r²SCAN gives tetragonal Sc5CoIr4 in P4/mmm a D_calc of 10.7 g/cm^3.
r²SCAN gives MgZn3Te4 in Amm2 a D_calc of 4.836 g/cm^3, a mean nearest-neighbour distance of 2.658 Å, a unit cell dimension a of 4.403 Å, a lattice constant b of 10.62 Å, a c of 10.73 Å and an avg. NN distance at the Te site (4 neighbors) of 2.691 Å.
r²SCAN predicts that orthorhombic In2BiSbO8 in Immm has a D_calc of 7.436 g/cm^3, a mean nearest-neighbour distance of 2.029 Å, a unit cell dimension a of 6.540 Å, a lattice constant b of 6.719 Å, a c of 6.997 Å and an avg. NN distance at the In site (6 neighbors) of 2.150 Å.
r2SCAN+rVV10 gives orthorhombic Cs2CaSe2 in Ibam a D_calc of 3.75 g/cm^3, a ΔE vs. competing phases of 58 meV/atom and an E_coh per atom of 3.50 eV atom⁻¹.